SevenNet-l3i5 (machine-learned potential) run on orthorhombic Mg1 S1 Se1 Te2 Zn3 (space group Amm2) finished: volume of the unit cell = 424.6 Å³, number of formula units Z = 2
DFT (r2SCAN) run on tetragonal Co2 Hf1 Ir1 (space group P4/mmm) finished: volume of the unit cell (Z = 1) = 56.12 Å³, volume per atom = 14.03 Å³